DFT results

MgHgSi$_{2}$As$_{4}$ in #40 was studied in PET-OMAD-S (machine-learned potential), where its unit cell volume equals 763.5 Å³ and its number of atoms in the cell equals 32.
Ga5InP4Sb2 in Pmm2 was studied in DFT-r2SCAN, where its conventional cell volume (12 atoms) equals 285.5 Å³.
Within r²SCAN+rVV10, PbCdTe$_{2}$ in #19 is found to have a cell volume of 533.8 Å³ and a number of formula units Z of 4.
Within AM05, zinc-blende MgSe in F-43m is found to have a cell volume V of 216.1 Å³, a number of formula units Z of 4 and a volume per atom of 27.01 Å³.
Ag2AlTi2S6 in C2/m was studied in DFT-r2SCAN, where its conventional cell volume (22 atoms) equals 431.9 Å³.
BaAlZn$_{2}$ in #225 was studied in MACE-MPA-0 (machine-learned potential), where its unit cell volume equals 385.6 Å³, its number of formula units Z equals 4 and its volume per atom equals 24.10 Å³.
Sc$_{2}$Al$_{3}$SiGe in #8 was studied in DFT-HSE06, where its unit cell volume (14 atoms) equals 242.1 Å³.
Ru$_{2}$Nb$_{2}$C$_{3}$ in #2 was studied in DFT-PBEsol, where its volume of the unit cell (Z = 1) equals 81.68 Å³.
Within PBEsol+D3, Sn$_{3}$Pb$_{2}$Si$_{3}$ in #156 is found to have a unit-cell volume (8 atoms) of 242.3 Å³.
Within optB88-vdW, ScPt$_{2}$Ga in #194 is found to have a cell volume V of 139.4 Å³ and a number of formula units Z of 2.
In4AsP2Te in Cmmm was studied in rev-vdW-DF2, where its conventional cell volume (Z = 2) equals 388.5 Å³.
B$_{2}$NP in #156 was studied in GFN1-xTB (tight binding), where its volume of the conventional unit cell (4 atoms) equals 35.87 Å³.